At the DFT (r2SCAN) level, Ge1 Ni3 Pd1 Ru2 Si2 (Ama2) (at 6 GPa) shows a maximum first-shell bond length around palladium of 3.072 Å and a relative volume change of -2.454 %.